{"compound": "AsRuTe", "space_group": "P21/c, #14", "measured": "density = 8.58 g/cm³ (arsenopyrite type, 298 K, X-ray density)", "method": "DFT (r2SCAN)", "shear modulus [GPa]": 88.6, "Young's modulus [GPa]": 217, "Poisson ratio": 0.22, "density [g/cm³]": 8.44, "hydrostatic bulk modulus [GPa]": 130, "universal anisotropy index": 0.40}
{"compound": "Y-Sc-Pd-Au compound YScPdAu", "space_group": "Amm2, #38", "method": "DFT (r2SCAN)", "shear modulus [GPa]": 27.2, "Young's modulus [GPa]": 74.5, "Poisson ratio": 0.37, "density [g/cm³]": 8.54, "hydrostatic bulk modulus [GPa]": 93.2, "universal anisotropy index": 0.61}